Computed values

| compound | theory | remark | result |
|---|---|---|---|
| Ga$_6$Ge$_{32}$Sb$_{13}$Se$_{49}$ glass | r2SCAN+D3 | a learned potential made the glass | theoretical bandgap without tail states 1.417 eV |
| cubic CoGa (110) on cubic TaN (100) | r2SCAN+rVV10 | - | interfacial work of separation 2.63 J/m2; shortest film–substrate distance 1.93 Å; interfacial contact potential 1.87 eV |